| Compound | Symmetry | Method | Calculated band gap [eV] | lab value |
|---|---|---|---|---|
| ZrPt3Zn2 | P-3m1 | r2SCAN | 0.00 | - |
| V2O5 | C2/c | r2SCAN+rVV10 | 1.89 | V2O5 (Pmmn): band gap 2.2 eV (indirect) |